crystal, space group, method, result
C20H10Br2O5, Cc, r²SCAN+rVV10, average QTAIM charge of C 0.23 e; average QTAIM charge of H 0.12 e; average QTAIM charge of O -1.16 e; average QTAIM charge of Br -0.05 e
CaTe₂F₁₀, "C2/c, #15", r²SCAN+rVV10, average QTAIM charge of Ca 1.75 e; average QTAIM charge of Te 2.79 e; average QTAIM charge of F -0.73 e
Sc₄Pd₃Ga, "R3̄m, #166", r²SCAN, average QTAIM charge of Sc 1.57 e; average QTAIM charge of Pd -1.67 e; average QTAIM charge of Ga -1.25 e
MgPd₃B, "Cc, #9", r²SCAN, average QTAIM charge of Mg 1.61 e; average QTAIM charge of Pd -0.58 e; average QTAIM charge of B 0.12 e
cubic CdO₂, "Pa3̄, #205", r²SCAN, average QTAIM charge of Cd 1.36 e; average QTAIM charge of O -0.68 e
Ni5InSb, P4/mmm, r²SCAN, average QTAIM charge of Ni -0.14 e; average QTAIM charge of In 0.53 e; average QTAIM charge of Sb 0.19 e
Gd₂MgGe₂, "P4/mbm, #127", r²SCAN, average QTAIM charge of Gd 1.34 e; average QTAIM charge of Mg 1.02 e; average QTAIM charge of Ge -1.85 e
GaTh₄Se₃, "Pm3̄m, #221", r²SCAN+rVV10, average QTAIM charge of Ga -1.77 e; average QTAIM charge of Th 1.64 e; average QTAIM charge of Se -1.60 e
C4H12N12Na2O6, C2/m, r²SCAN+rVV10, average QTAIM charge of Na 0.89 e; average QTAIM charge of C 1.08 e; average QTAIM charge of O -1.28 e; average QTAIM charge of N -0.49 e; average QTAIM charge of H 0.62 e
LiBaB3S6, Cc, r²SCAN, average QTAIM charge of Li 0.90 e; average QTAIM charge of Ba 1.55 e; average QTAIM charge of B 1.78 e; average QTAIM charge of S -1.30 e
La₆Ge₂VS₁₄, "P3, #143", r²SCAN, average QTAIM charge of La 1.95 e; average QTAIM charge of Ge 1.44 e; average QTAIM charge of V 1.31 e; average QTAIM charge of S -1.13 e
Mg₂Pt₃Al₂, "R3̄m, #166", r²SCAN, average QTAIM charge of Mg 1.59 e; average QTAIM charge of Pt -2.43 e; average QTAIM charge of Al 2.06 e
Sb₁₇S₂₇, "P1, #1", r²SCAN+rVV10, average QTAIM charge of Sb 1.27 e; average QTAIM charge of S -0.80 e
InSiTe, "R3̄m, #166", r²SCAN+rVV10, average QTAIM charge of In 0.63 e; average QTAIM charge of Si -0.07 e; average QTAIM charge of Te -0.56 e
Cs3ScSb2, Ibam, r²SCAN+rVV10, average QTAIM charge of Cs 0.69 e; average QTAIM charge of Sc 1.55 e; average QTAIM charge of Sb -1.81 e
Nb2Ir2In, P4/mbm, r²SCAN, average QTAIM charge of Nb 1.34 e; average QTAIM charge of Ir -1.40 e; average QTAIM charge of In 0.12 e
Ag₃OF₂, "C2/m, #12", r²SCAN, average QTAIM charge of Ag 0.81 e; average QTAIM charge of O -0.95 e; average QTAIM charge of F -0.74 e
LiLa₄CoO₈, "Cmmm, #65", r²SCAN+U, average QTAIM charge of Li 0.89 e; average QTAIM charge of La 2.11 e; average QTAIM charge of Co 1.46 e; average QTAIM charge of O -1.35 e
RbCaCoCl₅, "C2/c, #15", r²SCAN+U+rVV10, average QTAIM charge of Rb 0.88 e; average QTAIM charge of Ca 1.60 e; average QTAIM charge of Co 1.25 e; average QTAIM charge of Cl -0.75 e
K₃LuP₂, "Ibam, #72", r²SCAN+rVV10, average QTAIM charge of K 0.75 e; average QTAIM charge of Lu 1.67 e; average QTAIM charge of P -1.96 e
CeRu₂P₂, "I4/mmm, #139", r²SCAN, average QTAIM charge of Ce 1.54 e; average QTAIM charge of Ru -0.24 e; average QTAIM charge of P -0.53 e
La₂TiO₅, "Pnma, #62", r²SCAN, average QTAIM charge of La 2.17 e; average QTAIM charge of Ti 2.26 e; average QTAIM charge of O -1.32 e
K₃RuO₃, "Cmcm, #63", r²SCAN, average QTAIM charge of K 0.82 e; average QTAIM charge of Ru 0.97 e; average QTAIM charge of O -1.14 e
RaCa2(CO3)2F2, Cmcm, r²SCAN, average QTAIM charge of Ra 1.75 e; average QTAIM charge of Ca 1.66 e; average QTAIM charge of C 2.33 e; average QTAIM charge of O -1.34 e; average QTAIM charge of F -0.85 e
Sr₂CuO₂I, "R3̄m, #166", r²SCAN, average QTAIM charge of Sr 1.57 e; average QTAIM charge of Cu 0.40 e; average QTAIM charge of O -1.37 e; average QTAIM charge of I -0.79 e
La₂Au₂Zn₁₅, "R3̄m, #166", r²SCAN, average QTAIM charge of La 1.44 e; average QTAIM charge of Au -0.84 e; average QTAIM charge of Zn -0.08 e
La₂Pd₂Sn, "P4/mbm, #127", r²SCAN, average QTAIM charge of La 1.46 e; average QTAIM charge of Pd -1.11 e; average QTAIM charge of Sn -0.71 e
Mg₃Pd₆Cu, "P2₁/m, #11", r²SCAN, average QTAIM charge of Mg 1.59 e; average QTAIM charge of Pd -0.82 e; average QTAIM charge of Cu 0.15 e
ZnGeAsP, "R3m, #160", r²SCAN, average QTAIM charge of Zn 0.63 e; average QTAIM charge of Ge 0.55 e; average QTAIM charge of As -0.43 e; average QTAIM charge of P -0.75 e
Ti3P2S8, P-3m1, r²SCAN+rVV10, average QTAIM charge of Ti 1.75 e; average QTAIM charge of P 0.89 e; average QTAIM charge of S -0.88 e
BaSn₂S₃, "P2₁/m, #11", r²SCAN+rVV10, average QTAIM charge of Ba 1.48 e; average QTAIM charge of Sn 0.96 e; average QTAIM charge of S -1.13 e
Pd₃V₄Te₁₆, "C2/m, #12", r²SCAN+rVV10, average QTAIM charge of Pd -0.22 e; average QTAIM charge of V 1.14 e; average QTAIM charge of Te -0.24 e